Ga$_2$V$_4$S$_7$ in No. 160 was studied in DFT (r2SCAN), where its unit cell volume (hexagonal axes, 39 atoms) equals 716.8 Å³ and its volume per atom equals 18.38 Å³.
TiAu3Zn3 in R-3 was studied in MACE-MPA-0 (machine-learned potential), where its unit-cell volume (hexagonal axes, Z = 6) equals 730.7 Å³ and its volume per atom equals 17.40 Å³.
LaZnSn in No. 186 was studied in DFT (r2SCAN), where its cell volume V equals 158.5 Å³, its number of formula units Z equals 2 and its volume per atom equals 26.41 Å³.
In4AlP2Sb3 in Imm2 was studied in hybrid DFT (HSE06), where its cell volume V (20 atoms) equals 596.2 Å³.
Pb$_2$TiHfO$_6$ in No. 25 was studied in PET-OMat-S (machine-learned potential), where its conventional cell volume equals 139.3 Å³ and its number of formula units Z equals 1.
GdMgZn$_2$N$_{16}$H$_{32}$Cl$_8$ in No. 10 was studied in r2SCAN+rVV10, where its unit-cell volume equals 587.4 Å³, its number of atoms in the cell equals 60 and its volume per atom equals 9.790 Å³.
Within DFT (r2SCAN), CsInHfF6 in P312 is found to have a unit-cell volume of 211.2 Å³ and a number of atoms in the cell of 9.
Within vdW-DF2, In$_2$AlSb$_3$ in No. 156 is found to have a unit-cell volume (6 atoms) of 227.9 Å³ and a volume per atom of 37.98 Å³.
SrGe3 in Pm-3m was studied in DFT (r2SCAN), where its unit cell volume (4 atoms) equals 88.76 Å³ and its volume per atom equals 22.19 Å³.
GdNi$_9$Ge$_2$ in No. 141 was studied in PBE+U, where its unit-cell volume (48 atoms) equals 613.9 Å³.
LiAg$_2$SI in No. 42 was studied in r2SCAN+rVV10, where its cell volume V equals 909.2 Å³ and its number of atoms in the cell equals 40.
Within r2SCAN+D4, HgNbVO$_6$ in No. 8 is found to have a unit cell volume of 230.8 Å³ and a number of formula units Z of 2.
Within PET-OMat-S (machine-learned potential), ordered KBeP$_{0.5}$As$_{0.5}$ in No. 187 is found to have a volume of the unit cell of 132.4 Å³ and a number of atoms in the cell of 6.
hexagonal Na$_3$Sb was studied in DFT-PBE, where its unit cell volume equals 238.6 Å³, its number of formula units Z equals 2 and its volume per atom equals 29.82 Å³.
Within DFT (r2SCAN), YZrSbO6 in P-31m is found to have a volume of the unit cell of 242.6 Å³ and a number of formula units Z of 2.
Within r2SCAN+SOC, Hf2In2N in R-3m is found to have a unit cell volume (hexagonal axes) of 279.1 Å³ and a number of atoms in the cell of 15.
Within DFT (r2SCAN), PrAsO in No. 44 is found to have a volume of the unit cell of 253.3 Å³ and a number of atoms in the cell of 12.
cubic CdF$_2$ was studied in LDA+U, where its unit-cell volume equals 150.3 Å³ and its number of atoms in the cell equals 12.
TiSe$_2$ in No. 194 was studied in r2SCAN+D3(BJ), where its cell volume (Z = 2) equals 132.8 Å³.
Within DFT (r2SCAN), ZrSn$_2$ in No. 70 is found to have a unit cell volume (Z = 8) of 547.2 Å³ and a volume per atom of 22.80 Å³.
LiS$_2$ in No. 14 was studied in WC, where its unit cell volume equals 229.5 Å³, its number of formula units Z equals 4 and its volume per atom equals 19.12 Å³.
Within r2SCAN+U, Bi$_3$Mn$_4$O$_6$(O$_2$)$_4$ in No. 1 is found to have a conventional cell volume (Z = 1) of 283.1 Å³ and a volume per atom of 13.48 Å³.
HfTa$_4$Si$_3$ in No. 140 was studied in DFT (r2SCAN), where its cell volume V equals 515.8 Å³ and its number of atoms in the cell equals 32.
CaCoC$_2$ in No. 9 was studied in DFT (r2SCAN), where its unit cell volume (16 atoms) equals 200.0 Å³ and its volume per atom equals 12.50 Å³.
Within DFT-PBEsol, FeB-type TiSi is found to have a unit cell volume (8 atoms) of 116.0 Å³.
Within r2SCAN+rVV10, HS$_2$O$_3$Cl$_3$ in No. 1 is found to have a unit cell volume (Z = 1) of 172.3 Å³.
CdHgZn2Se4 in R3m was studied in hybrid DFT (HSE06), where its unit cell volume (hexagonal axes) equals 627.1 Å³ and its number of formula units Z equals 3.
ordered ScHf$_{0.5}$Ti$_{0.5}$N$_2$ in No. 166 was studied in DFT-PBEsol, where its unit cell volume (hexagonal axes, 24 atoms) equals 256.6 Å³.
ordered SnS$_{0.2}$Te$_{0.8}$ in No. 160 was studied in DFT-PBEsol, where its unit cell volume (hexagonal axes, 30 atoms) equals 882.1 Å³.
Within PET-OMat-S (machine-learned potential), ordered Ge$_{1.5}$Si$_{1.5}$C in No. 160 is found to have a cell volume (hexagonal axes) of 388.0 Å³ and a number of atoms in the cell of 24.
RbBe2AlF8 in P-3 was studied in r2SCAN0, where its cell volume equals 159.0 Å³ and its number of formula units Z equals 1.
beta-Ga$_2$O$_3$ was studied in DFT (r2SCAN), where its volume of the unit cell equals 210.6 Å³, its number of formula units Z equals 4 and its volume per atom equals 10.53 Å³.